Computed values

| compound | symmetry | case | theory | result |
|---|---|---|---|---|
| Ba2Pd6AuP | C2/m, monoclinic | - | HSE06 | computed energy gap including spin-orbit interaction 0.00 eV |
| GdYTi2O7 | Fd-3m, cubic | statistically disordered mixed crystal | r2SCAN | volume 12 Å^3/atom |